Q: What does LDA give for Cu2HgSnSSe3 (space group Cm)?
A: The VRH shear modulus G is 24.04 GPa, the Hill Young's modulus EH is 64.73 GPa, the highest zone-center phonon frequency of the computed cell is 306.7 cm-1, the Hill-averaged Poisson ratio is 0.346, the vL (polycrystal) is 3.955 km s⁻¹ and the vt (polycrystal) is 1.918 km s⁻¹.

Q: What does PET-OMat-S (machine-learned potential) give for V2CSb (space group P63/mmc)?
A: The VRH shear modulus G is 60.44 GPa, the Hill Young's modulus EH is 159.5 GPa, the elastic stiffness constant C11 is 237.0 GPa, the elastic stiffness constant C12 is 114.2 GPa, the elastic stiffness constant C13 is 105.0 GPa and the elastic stiffness constant C33 is 204.6 GPa.

Task: estimate the r²SCAN result for Ba2IrNiO6 (space group Fm-3m) (remark: doubtful: the cell isn't fully relaxed).
Answer: VRH shear modulus G 72.22 GPa, Hill Young's modulus EH 182.9 GPa, elastic stiffness constant C11 205.5 GPa, elastic stiffness constant C12 93.00 GPa, elastic stiffness constant C44 85.35 GPa and max. atomic spin moment ms 1.734 μB

Q: What does MACE-MPA-0 (machine-learned potential) give for Ti3VC2Ge2 (space group P3m1)?
A: The VRH shear modulus G is 104.0 GPa, the Hill Young's modulus EH is 259.0 GPa, the elastic stiffness constant C11 is 310.8 GPa, the elastic stiffness constant C12 is 102.3 GPa, the elastic stiffness constant C13 is 107.4 GPa and the elastic stiffness constant C33 is 273.3 GPa.

Q: What does PET-MAD-S 1.6 (machine-learned potential) give for Al2CS (space group R-3m)?
A: The VRH shear modulus G is 117.6 GPa, the Hill Young's modulus EH is 276.3 GPa, the elastic stiffness constant C11 is 338.9 GPa, the elastic stiffness constant C12 is 39.97 GPa, the elastic stiffness constant C13 is 34.77 GPa and the elastic stiffness constant C33 is 378.5 GPa.

Task: estimate the PET-MAD-S 1.6 (machine-learned potential) result for LiYRhP (space group F-43m).
Answer: VRH shear modulus G 9.34 GPa, Hill Young's modulus EH 27.33 GPa, elastic stiffness constant C11 133.0 GPa, elastic stiffness constant C12 118.2 GPa, elastic stiffness constant C44 10.92 GPa and Hill-averaged Poisson ratio 0.463

Q: What does PET-OMAD-S (machine-learned potential) give for In5Te6 (space group C2/m)?
A: The VRH shear modulus G is 18.56 GPa, the Hill Young's modulus EH is 47.11 GPa, the Hill-averaged Poisson ratio is 0.269, the vL (polycrystal) is 2.950 km s⁻¹, the vt (polycrystal) is 1.658 km s⁻¹ and the Debye temperature (elastic) is 176.9 K.

Q: What does PET-OMat-S (machine-learned potential) give for CsMgAgTe2 (space group I-4m2)?
A: The VRH shear modulus G is 9.71 GPa, the Hill Young's modulus EH is 24.89 GPa, the elastic stiffness constant C11 is 44.60 GPa, the elastic stiffness constant C12 is 7.21 GPa, the elastic stiffness constant C13 is 10.94 GPa and the elastic stiffness constant C33 is 26.92 GPa.